Simulation summary

Q: What does r²SCAN give for Ba2Ga2Ge2As [C2/m, no. 12]?
A: The plasma energy ħω_p is 3.23 eV, the square root of the mean-square Fermi velocity is 5.64 ×10⁵ m/s, the λ × ρ_0 is 28.5 ×10⁻¹⁶ Ω m², the minimum plasma energy ħω_p is 2.49 eV, the maximum Drude plasma frequency is 3.70 eV and the figure of merit ρλ along the optimal transport axis is 22.2 ×10⁻¹⁶ Ω m².

Task: estimate the r²SCAN result for SrAg6Al4 [P-6m2, no. 187].
Answer: plasma energy ħω_p 5.63 eV, square root of the mean-square Fermi velocity 8.14 ×10⁵ m/s, λ × ρ_0 13.5 ×10⁻¹⁶ Ω m², minimum plasma energy ħω_p 5.14 eV, maximum Drude plasma frequency 6.51 eV and figure of merit ρλ along the optimal transport axis 10.6 ×10⁻¹⁶ Ω m²

Task: estimate the r²SCAN result for Pa8HfS17 [C2/m, no. 12].
Answer: plasma energy ħω_p 0.63 eV, square root of the mean-square Fermi velocity 0.85 ×10⁵ m/s, λ × ρ_0 111 ×10⁻¹⁶ Ω m², minimum plasma energy ħω_p 0.54 eV, maximum Drude plasma frequency 0.76 eV and figure of merit ρλ along the optimal transport axis 77.2 ×10⁻¹⁶ Ω m²

Q: What does r²SCAN give for YRh4Bi [F-43m]?
A: The plasma energy ħω_p is 3.68 eV, the square root of the mean-square Fermi velocity is 4.38 ×10⁵ m/s and the λ × ρ_0 is 16.4 ×10⁻¹⁶ Ω m².

Task: estimate the r²SCAN result for Ba8RhPd2Ag [P2/m].
Answer: plasma energy ħω_p 1.44 eV, square root of the mean-square Fermi velocity 3.31 ×10⁵ m/s, λ × ρ_0 83.2 ×10⁻¹⁶ Ω m², minimum plasma energy ħω_p 1.20 eV, maximum Drude plasma frequency 1.63 eV and figure of merit ρλ along the optimal transport axis 64.3 ×10⁻¹⁶ Ω m²

Q: What does r²SCAN give for ThBe13 [Fm-3c, no. 226]?
A: The plasma energy ħω_p is 4.41 eV, the square root of the mean-square Fermi velocity is 6.60 ×10⁵ m/s and the λ × ρ_0 is 17.4 ×10⁻¹⁶ Ω m².

Task: estimate the r²SCAN result for NH4AgBr3 [P-4m2, no. 115].
Answer: plasma energy ħω_p 3.10 eV, square root of the mean-square Fermi velocity 6.52 ×10⁵ m/s, λ × ρ_0 33.8 ×10⁻¹⁶ Ω m², minimum plasma energy ħω_p 3.06 eV, maximum Drude plasma frequency 3.18 eV and figure of merit ρλ along the optimal transport axis 33.0 ×10⁻¹⁶ Ω m²

Q: What does r²SCAN give for Pd2PtBi [P4/mmm, no. 123]?
A: The plasma energy ħω_p is 4.63 eV, the square root of the mean-square Fermi velocity is 3.99 ×10⁵ m/s, the λ × ρ_0 is 10.7 ×10⁻¹⁶ Ω m², the minimum plasma energy ħω_p is 4.14 eV, the maximum Drude plasma frequency is 4.85 eV and the figure of merit ρλ along the optimal transport axis is 10.3 ×10⁻¹⁶ Ω m².

Q: What does r²SCAN give for Sc2Zn2Sn [P4/mbm, no. 127]?
A: The plasma energy ħω_p is 2.91 eV, the square root of the mean-square Fermi velocity is 4.27 ×10⁵ m/s, the λ × ρ_0 is 28.0 ×10⁻¹⁶ Ω m², the minimum plasma energy ħω_p is 2.83 eV, the maximum Drude plasma frequency is 3.05 eV and the figure of merit ρλ along the optimal transport axis is 24.7 ×10⁻¹⁶ Ω m².

Task: estimate the r²SCAN+U result for Sr3BiFe2O9 [P-3m1, no. 164].
Answer: plasma energy ħω_p 1.60 eV, square root of the mean-square Fermi velocity 4.33 ×10⁵ m/s, λ × ρ_0 83.9 ×10⁻¹⁶ Ω m², minimum plasma energy ħω_p 0.19 eV, maximum Drude plasma frequency 1.96 eV and figure of merit ρλ along the optimal transport axis 56.2 ×10⁻¹⁶ Ω m²

Q: What does r²SCAN give for Hf3Mn2Cu [P4/mmm, no. 123]?
A: The plasma energy ħω_p is 4.78 eV, the square root of the mean-square Fermi velocity is 4.13 ×10⁵ m/s, the λ × ρ_0 is 9.83 ×10⁻¹⁶ Ω m², the minimum plasma energy ħω_p is 4.02 eV, the maximum Drude plasma frequency is 5.11 eV and the figure of merit ρλ along the optimal transport axis is 8.22 ×10⁻¹⁶ Ω m².

Q: What does r²SCAN+rVV10 give for Sr2NiZn [R3m]?
A: The plasma energy ħω_p is 3.70 eV, the square root of the mean-square Fermi velocity is 5.16 ×10⁵ m/s, the λ × ρ_0 is 19.6 ×10⁻¹⁶ Ω m², the minimum plasma energy ħω_p is 3.69 eV, the maximum Drude plasma frequency is 3.73 eV and the figure of merit ρλ along the optimal transport axis is 19.2 ×10⁻¹⁶ Ω m².

Q: What does r²SCAN give for Sc2Ni2Zn3 [C2/m, no. 12]?
A: The plasma energy ħω_p is 4.19 eV, the square root of the mean-square Fermi velocity is 4.47 ×10⁵ m/s, the λ × ρ_0 is 13.4 ×10⁻¹⁶ Ω m², the minimum plasma energy ħω_p is 3.35 eV, the maximum Drude plasma frequency is 5.03 eV and the figure of merit ρλ along the optimal transport axis is 9.84 ×10⁻¹⁶ Ω m².

Q: What does r²SCAN+rVV10 give for Na2PaI8 [C2/m, no. 12]?
A: The plasma energy ħω_p is 2.02 eV, the square root of the mean-square Fermi velocity is 11.9 ×10⁵ m/s, the λ × ρ_0 is 142 ×10⁻¹⁶ Ω m², the minimum plasma energy ħω_p is 0.00 eV, the maximum Drude plasma frequency is 3.50 eV and the figure of merit ρλ along the optimal transport axis is 47.4 ×10⁻¹⁶ Ω m².

Task: estimate the r²SCAN+U result for Eu2FeSbO6 [C2/m].
Answer: plasma energy ħω_p 0.49 eV, square root of the mean-square Fermi velocity 0.30 ×10⁵ m/s, λ × ρ_0 65.3 ×10⁻¹⁶ Ω m², minimum plasma energy ħω_p 0.38 eV, maximum Drude plasma frequency 0.58 eV and figure of merit ρλ along the optimal transport axis 50.0 ×10⁻¹⁶ Ω m²

Q: What does r²SCAN give for SrCoGa3 [P6_3/mmc, no. 194]?
A: The plasma energy ħω_p is 1.33 eV, the square root of the mean-square Fermi velocity is 2.50 ×10⁵ m/s, the λ × ρ_0 is 84.1 ×10⁻¹⁶ Ω m², the minimum plasma energy ħω_p is 1.28 eV, the maximum Drude plasma frequency is 1.41 eV and the figure of merit ρλ along the optimal transport axis is 61.8 ×10⁻¹⁶ Ω m².